Calculations on breithauptite (NiSb) (space group P6<sub>3</sub>/mmc, hexagonal) with DFT (LDA) yield a unit-cell volume of 66.27 Å³, a number of atoms in the cell of 4 and a volume per atom of 16.57 Å³.
With RPBE, we obtain for hexagonal CoTe (space group P6<sub>3</sub>/mmc, hexagonal) a unit-cell volume (4 atoms) of 72.03 Å³.
With vdW-DF2, we obtain for TiS (space group P63/mmc) a unit-cell volume (4 atoms) of 65.02 Å³ and a volume per atom of 16.26 Å³.
With SevenNet-0+D3(BJ) (machine-learned potential), we obtain for 3R-LaCuO<sub>2</sub> a unit-cell volume (hexagonal axes, Z = 3) of 214.9 Å³.